Calculated properties

crystal & space group & case & functional & distance from Mn to its farthest first-shell neighbor [Å] & perpendicular strain ε_⊥ along the (100) normal [%] \\
\hline
Pt₈Co₂Mn & No. 12 & (100) in-plane biaxial strain of -1% & GGA-PBEsol & 2.752 & 1.177 \\